Compound; Symmetry; Method; Remark; Net moment [μB per formula unit]
FeScSb2O6; Immm, No. 71; r2SCAN+U+rVV10; -; 0.00
Zn9Ge8Ta2O30; R-3; r2SCAN meta-GGA; -; 0.00
PdCoNi4 intermetallic; Pmmm, No. 47; WC; another spin order may be lower; 4.82
Co2Pd9Cu; P4/mmm; r2SCAN meta-GGA; -; 7.01